YFe4Al8 [I4/mmm] | DFT (PBEsol) | plasma energy (carriers by spin, majority): 2.6 eV | states at Fermi level (carriers by spin, majority): 0.20 per eV per atom | electron phonon coupling lambda (carriers by spin, majority): 0.20 | transport electron phonon coupling (carriers by spin, majority): 0.21 | plasma energy (carriers by spin, minority): 2.1 eV | states at Fermi level (carriers by spin, minority): 0.43 per eV per atom
BaPtIn2 [Cmcm] | PBEsol+SOC | plasma energy: 3.6 eV | root mean square Fermi speed: 0.57 ×10⁶ m/s | states of both spins at Fermi level: 0.41 per eV per atom | electron phonon coupling lambda: 0.33 | transport electron phonon coupling: 0.33 | phonon energy below which half of the transport coupling lies: 8.9 meV
V2AlC MAX phase [P63/mmc] | r2SCAN meta-GGA | plasma energy: 4.1 eV | root mean square Fermi speed: 0.34 ×10⁶ m/s | states of both spins at Fermi level: 0.67 per eV per atom | electron phonon coupling lambda: 0.35 | transport electron phonon coupling: 0.37 | phonon energy below which half of the transport coupling lies: 34 meV
Y4Rh9Ge5 [R-3m, no. 166] | r2SCAN meta-GGA | plasma energy: 3.4 eV | root mean square Fermi speed: 0.39 ×10⁶ m/s | coupling weighted logarithmic mean phonon energy: 12 meV | coupling weighted root mean square phonon energy: 16 meV | lambda times mean square phonon energy: 120 meV² | phonon energy below which half of lambda lies: 13 meV
Ti4WIr3 [I4/mmm, no. 139] | r2SCAN meta-GGA | plasma energy (a): 4.4 eV | plasma energy (c): 3.0 eV
Rh3Zn2Sn [P-3m1, no. 164] | PBEsol+SOC | plasma energy (a): 4.7 eV | plasma energy (c): 4.0 eV
Pd3Te2 [Cmcm, no. 63] | r2SCAN meta-GGA | plasma energy (a): 5.3 eV | plasma energy (b): 3.5 eV | plasma energy (c): 5.5 eV
YHf2N3 [P-3m1, no. 164] | PBEsol+SOC | plasma energy: 6.8 eV | root mean square Fermi speed: 0.93 ×10⁶ m/s | coupling weighted logarithmic mean phonon energy: 31 meV | coupling weighted root mean square phonon energy: 42 meV | lambda times mean square phonon energy: 940 meV² | phonon energy below which half of lambda lies: 26 meV
orthorhombic PdSi | r2SCAN meta-GGA | plasma energy (a): 6.1 eV | plasma energy (b): 5.3 eV | plasma energy (c): 4.9 eV
Y8C3NS4 [R-3m, no. 166] | r2SCAN meta-GGA | plasma energy: 3.1 eV | root mean square Fermi speed: 0.71 ×10⁶ m/s | coupling weighted logarithmic mean phonon energy: 30 meV | coupling weighted root mean square phonon energy: 37 meV | lambda times mean square phonon energy: 270 meV² | phonon energy below which half of lambda lies: 32 meV